First-principles data

compound  symmetry  theory  result
Sr4PI5  C2/m  DFT-r2SCAN  volume of the conventional unit cell (Z = 2) 833.8 Å³; volume per atom 41.69 Å³
Hf2 S3 Sn1 Te3  P3m1  vdW-DF3-opt2  cell volume V (Z = 1) 236.2 Å³
Ge1 Ni1 Pt1 Si1  Pmn21  DFT-PBEsol  volume of the unit cell (8 atoms) 112.7 Å³
WTeSe4  P2/m  vdW-DF3-opt2  unit cell volume (6 atoms) 150.3 Å³
Ga2 Ge2 La8 Mg4 O23  P1  r2SCAN+U  unit cell volume (39 atoms) 476.2 Å³
Ta3B2  P4/mbm  DFT-PBEsol  unit cell volume (Z = 2) 124.0 Å³
TaNbSe8  P422  MACE-MPA-0 (machine-learned potential)  cell volume (10 atoms) 230.7 Å³; volume per atom 23.07 Å³
Mo1 Pt2 S6  C2/m  r2SCAN+rVV10  cell volume 343.0 Å³; number of formula units Z 2; volume per atom 19.05 Å³
Bi1 F6 Li1  P312  DFT-PBEsol  cell volume V (Z = 1) 106.8 Å³; volume per atom 13.35 Å³
TiMoCo4  F-43m  DFT-PBEsol  cell volume (Z = 4) 278.7 Å³; volume per atom 11.61 Å³
Fe1 Mg2 O6 Ru1  R3  r2SCAN+U  volume of the conventional unit cell (hexagonal axes, 30 atoms) 307.2 Å³
δ-AlO(OH)  Pmn21  DFT-r2SCAN  unit cell volume (Z = 2) 56.24 Å³
Zn3PBi  Pmm2  DFT-PBEsol  volume of the conventional unit cell (5 atoms) 107.8 Å³; volume per atom 21.56 Å³
Ga1 In2 Sb1 Te6  Pm  DFT (LDA)  conventional cell volume 289.1 Å³; number of atoms in the cell 10
CaLa5  P4/mmm  DFT-r2SCAN  volume of the unit cell (6 atoms) 228.3 Å³; volume per atom 38.05 Å³
Al2 Ba1 Mg1 Zn2  P-3m1  DFT-PBEsol  volume of the conventional unit cell (Z = 1) 133.4 Å³
Pd1 Sb4  Ccce  DFT-r2SCAN  unit cell volume (Z = 4) 505.9 Å³; volume per atom 25.29 Å³
Te1 Zn1  -  DFT-PBE  volume of the unit cell (8 atoms) 236.1 Å³; volume per atom 29.52 Å³
Pt1 Rh1 Sc1 Sn1  I-4m2  PET-OMat-S (machine-learned potential)  cell volume V (8 atoms) 138.3 Å³
Al1 F6 K3  Fm-3m  DFT-r2SCAN  cell volume 624.4 Å³; number of formula units Z 4
C1 Mo1 N1 Ru1 W2  Imm2  r2SCAN+SOC  cell volume V 144.0 Å³; number of atoms in the cell 12; volume per atom 12.00 Å³
CdPt3O6  Cmmm  r2SCAN+rVV10  unit cell volume 232.6 Å³; number of atoms in the cell 20
Hf1 Te2  P-3c1  r2SCAN+D4  conventional cell volume 2599 Å³; number of formula units Z 26
H2 Pt6 Rh9 Ti3  C2  DFT-r2SCAN  unit cell volume 532.0 Å³; number of formula units Z 2